Calculated properties

We ran MACE-MPA-0 (machine-learned potential) on Sn₄Pt (Ccce, orthorhombic) and found that its volume of the conventional unit cell is 490.4 Å³ and its number of atoms in the cell is 20.